{"formula": "AcRh2B2", "sg": "Fddd, orthorhombic", "xc": "DFT (r2SCAN)", "total magnetic moment [μB per formula unit]": 0.00}